Crystal & Symmetry & Case & Theory & Remark & Result \\
\hline
trigonal Cs1 Cu3 S1 Se1 & P3m1 & - & HSE03 & - & mean electron effective mass 0.47 electron masses \\
rhombohedral Cr1 Zn16 Zr2 & R3m & - & r2SCAN & - & resistivity times mean free path along worst axis 24.6 ×10⁻¹⁶ Ω m²; spin polarisation of current -4 % \\
tetragonal Cu1 La1 Sc2 & P4mm & - & PBEsol & - & volume 23.1 Å³ per atom \\
monoclinic Al1 Cd1 Ge1 N3 & P2$_{1}$ & - & LMBJ & - & mean electron effective mass 0.28 electron masses \\
tetragonal Cu5 Ni2 Pt1 & I4/mmm & - & MACE-MPA-0 (machine-learned potential) & - & volume 12.2 Å³ per atom \\
orthorhombic Ni1 O8 Ru1 Sr4 & Cmmm & - & r2SCAN+U & - & field gradient Vzz (Ni) 3.66 ×10²¹ V/m²; field gradient's asymmetry (Ni) 0.00; quadrupole coupling size (Ni) 14.3 MHz; highest NQR line (Ni) 7.16 MHz; field gradient Vzz (Ru) 0.38 ×10²¹ V/m²; field gradient's asymmetry (Ru) 0.35 \\
Nb6FeIn & Pm-3 & - & r2SCAN & - & Curie Weiss temperature -435 K; magnon bandwidth 75 meV; fastest magnon speed 34 km/s \\
alpha-quartz GeO$_{2}$ & P3$_{1}$21 & complex formed by fluorine replacing oxygen and fluorine replacing oxygen (F$_{\mathrm{O}}$–F$_{\mathrm{O}}$) & PBE0 & - & transition level above valence band (+2/0) 3.53 eV; transition level above valence band (0/-2) 5.76 eV \\
Bi3InMo2O12 & C2/c & In vacancy, in the growth that favours it most & r2SCAN with HSE06 band edges & further charges may be stable & formation energy with Fermi level in mid gap 2.67 eV \\
CsLiTlBi & R3m & - & MACE-MPA-0 (machine-learned potential) & - & elastic constant C44 7.57 GPa; Poisson's ratio (Hill average) 0.294; longitudinal speed of sound in a polycrystal 2.048 km/s; transverse speed of sound in a polycrystal 1.107 km/s; elastic Debye temperature 108.6 K \\
orthorhombic La3 S6 Sc1 & Pnnm & - & r2SCAN shifted to the HSE06 gap & - & calculated onset above band gap 0.79 eV; onset of direct absorption at 10 per μm 3.21 eV; direct absorption at 589 nm 0.99 per μm; efficiency of an ideal solar cell 0.5 μm thick by direct absorption 13.3 % \\
rhombohedral Co2 Ni2 Pd3 & R3m & - & r2SCAN & - & calculated band gap 0.00 eV \\
tetragonal La2 Pd5 Si1 & I4mm & - & r2SCAN & - & reflectance (450 nm) 41 %; reflectance (550 nm) 45 %; reflectance (633 nm) 54 %; reflectance (650 nm) 55 % \\
cubic Au1 In1 Zr1 & F$\bar{4}$3m & -0.75% (111) biaxial strain & GLLB-SC & - & calculated smallest direct gap 0.659 eV \\
monoclinic Na$_{2}$Si$_{3}$O$_{7}$·H$_{2}$O & P2$_{1}$/c & - & r2SCAN & - & electron mass (at 18° from the normal to the ab plane) 0.53 m_e; electron mass (across that direction) 0.52 m_e \\
amorphous 22In$_{2}$O$_{3}$·41.5SnO$_{2}$·36.6SiO$_{2}$ & - & - & r2SCAN+rVV10 & a learned potential made the glass & density 5.35 g/cm³ \\